DFT results

hexagonal BBe$_3$Cr$_2$ (P6$_3$/mmc) by r²SCAN -> total spin moment 0.00 μB/formula unit